Simulation summary

According to PBEsol+D3(BJ), Ag2GeSiTe4 in Fmm2 (+2% uniaxial strain along [001]) has a density of states within about 0.2 eV of the Fermi level of 0.053 states/eV per atom. According to r²SCAN, rubidium tetracyanoborate in I41/a has a field gradient Vzz (Rb) of -1.50 ×10²¹ V/m², a field gradient's asymmetry (Rb) of 0.00, a quadrupole coupling size (Rb) of 4.85 MHz, a highest NQR line (Rb) of 2.43 MHz, a field gradient Vzz (B) of 0.02 ×10²¹ V/m² and a field gradient's asymmetry (B) of 0.00. At the r²SCAN level, AlTi2V2N3 in P63/mmc shows a density of 5.14 g/cm³, an energy above competing phases of 11 meV/atom, a cohesive energy of 6.01 eV/atom and a states at Fermi level of 0.25 per eV per atom. At the r²SCAN+rVV10 level, CsNaHgCl4 in P21/m shows a theoretical least direct gap with spin-orbit coupling of 3.29 eV. According to r²SCAN+rVV10, Y3In3HfSe8 in R-3m has a mean Bader charge (Y) of 1.93 e, a mean Bader charge (In) of 0.68 e, a mean Bader charge (Hf) of 2.10 e and a mean Bader charge (Se) of -1.24 e. At the r²SCAN+rVV10 level, Ca3VN3(010) covered by Al(111) shows a shortest distance across of 1.97 Å and an interface dipole of 2.68 eV. According to GGA-PBEsol, YTiPO in P4/nmm has a density of states within about 0.2 eV of the Fermi level of 0.438 states/eV per atom, a shear modulus (Hill average) of 47.14 GPa, a Young's modulus (Hill average) of 122.0 GPa, an elastic constant C11 of 170.2 GPa, an elastic constant C12 of 88.34 GPa and an elastic constant C13 of 60.16 GPa. At the r²SCAN with HSE06 band edges level, the Er3Si5/AlSb(110) metal-semiconductor junction (remark: this method failed a lab check: a barrier's change between two contacts on one III–V crystal; this method failed a lab check: a barrier's change between two nitrides or other such compounds on Si or Ge; 4f levels left out) shows an electron barrier of 0.882 eV and a hole barrier of 0.689 eV. According to r²SCAN, Tl4HgU3O12 in Im-3m has an electrons per atom (filled shells, U 6d) of 1.8, a band centre from the valence band top (filled shells, U 6d) of -3.70 eV, an electrons per atom (filled shells, U 5f) of 2.5, a band centre from the valence band top (filled shells, U 5f) of -2.07 eV, an electrons per atom (filled shells, O 2p) of 4.6 and a band centre from the valence band top (filled shells, O 2p) of -2.25 eV. At the HSE06 level, N on the Al site in GaAlN2 in P3m1 shows a transition level above valence band (+2/+1) of 0.65 eV, a transition level below conduction band (+2/+1) of 3.57 eV, a transition level above valence band (+1/0) of 1.86 eV and a transition level below conduction band (+1/0) of 2.36 eV. At the r²SCAN level, Ti5Si3B in P63/mcm shows a mean Bader charge (Ti) of 1.27 e, a mean Bader charge (Si) of -1.62 e and a mean Bader charge (B) of -1.50 e. At the r²SCAN level, PtCu3Be4 in I4/mmm shows a density of 8.67 g/cm³, an energy above competing phases of 42 meV/atom, a cohesive energy of 4.35 eV/atom and a states at Fermi level of 0.28 per eV per atom. At the r²SCAN level, MgAu2Al in P4/mmm shows an interband ε2 (0.5 eV) of 24, an interband ε2 (0.75 eV) of 26, an interband ε2 (1 eV) of 34, an interband ε2 (1.25 eV) of 45, an interband ε2 (1.5 eV) of 36 and an interband ε2 (2 eV) of 22. At the HSE06+D3(BJ) level, LiTeO3F in C2/m shows a volume of 14.1 Å³ per atom. According to r²SCAN, Pd2Cu2Ag2Au in C2/m has an elastic constant (C11) of 192 GPa, an elastic constant (C12) of 135 GPa, an elastic constant (C13) of 100 GPa, an elastic constant (C22) of 178 GPa, an elastic constant (C23) of 122 GPa and an elastic constant (C33) of 220 GPa. At the HSE06 level, H incorporated on the O site in non-crystalline Nb2O5 (mean over sites) (remark: this method missed its lab check; a learned potential made the glass; only 3 of 6 sites gave a value) shows a vertical level above valence band (charge -1 to 0) of 2.82 eV and a vertical level below conduction band (charge -1 to 0) of 1.54 eV. According to r²SCAN+U+rVV10, Na6VI8 in Fm-3m has a nearest neighbours (V–I) of 2.92 Å and a nearest neighbours (Na–I) of 3.16 Å. At the r²SCAN+U level, NaScVCl6 in P-31c shows a field gradient Vzz (Na) of -0.167 ×10²¹ V/m², a field gradient's asymmetry (Na) of 0.00, a quadrupole coupling size (Na) of 0.421 MHz, a highest NQR line (Na) of 0.211 MHz, a field gradient Vzz (Sc) of 0.177 ×10²¹ V/m² and a field gradient's asymmetry (Sc) of 0.00. According to r²SCAN+rVV10, C6H12Cl6N8O2P6 in P-1 has a distance to the next valence band of 0.00 eV. According to r²SCAN, ThAl3 in P63/mmc has a states at the Fermi level of 0.55 per eV per atom. According to r²SCAN, Au2InGaTe4 in Pccm has a volume of 32.0 Å³ per atom. According to r²SCAN, BaAgSF in P4/nmm has a mean phonon frequency (Ag) of 67 cm-1, a mean phonon frequency (Ba) of 100 cm-1, a mean phonon frequency (S) of 189 cm-1 and a mean phonon frequency (F) of 232 cm-1. According to r²SCAN, ThFeH6 in R-3m has a theoretical band gap of 1.85 eV. According to r²SCAN, Ti6RhAs2 in P-62m has a volume of 16.1 Å³ per atom.